First-principles data

At the r2SCAN with spin-orbit coupling, ΔSCF scaled to measurement level, Na₃ScBr₆ [P2₁/c] shows a Bi³⁺ ¹S_0 → ³P_1 absorption energy of 3.20 eV.